Simulation summary

Li(H2Se)(SeH) (C2/m) by r2SCAN+rVV10 -> dNN(H–Se) 1.47 Å, dNN(Li–Se) 2.56 Å
Ba2HoOsO6 (Fm-3m) by r2SCAN -> dNN(Os–O) 1.97 Å, dNN(Ho–O) 2.21 Å, dNN(Ba–O) 2.95 Å
LaCoSb3 (Pbcm) by r2SCAN -> dNN(Co–Sb) 2.57 Å, nearest-neighbour spacing d(Sb–Sb) 3.02 Å, dNN(La–Sb) 3.28 Å
CaCeH5 (I41md) by r2SCAN -> dNN(Ca–H) 2.35 Å, dNN(Ce–H) 2.35 Å, nearest-neighbour spacing d(H–H) 2.39 Å
ordered PdSn0.75Ge0.25 (Pm) by r2SCAN -> dNN(Pd–Ge) 2.50 Å, dNN(Pd–Sn) 2.65 Å
K3Sm2SbTe6 (C2/m) by r2SCAN+rVV10 -> dNN(Sb–Te) 3.09 Å, dNN(Sm–Te) 3.14 Å, dNN(K–Te) 3.48 Å
C8H8N8S2Zn (P-1) by r2SCAN+rVV10 -> dNN(C–H) 1.08 Å, dNN(C–N) 1.18 Å, dNN(C–S) 1.61 Å, dNN(Zn–N) 1.92 Å
NiPt6Cu5 (P2/m) by r2SCAN -> dNN(Ni–Pt) 2.61 Å, dNN(Pt–Cu) 2.61 Å
9R Na (R-3m) by r2SCAN -> nearest-neighbour spacing d(Na–Na) 3.76 Å
SrIr4Ge6 (I-42m) by r2SCAN -> dNN(Ir–Ge) 2.40 Å, dNN(Sr–Ir) 3.13 Å
CoSi3P3 (P21) by r2SCAN -> dNN(Co–Si) 2.19 Å, dNN(Co–P) 2.21 Å, dNN(Si–P) 2.24 Å
Zr2AuGe2 (P4/mbm) by r2SCAN -> nearest-neighbour spacing d(Ge–Ge) 2.46 Å, dNN(Au–Ge) 2.70 Å, dNN(Zr–Ge) 2.72 Å